Computed values

DFT (r2SCAN) predicts that a cubic As1 Ce3 S3(100) slab in P213, cubic (remark: on (100), N next to Ce, H to As and Ce) has a r2SCAN activation energy for dissociation of adsorbed NH3 of 0.51 eV and a transition-state energy E_TS for dissociative adsorption of NH3 (r²SCAN) of -0.414 eV.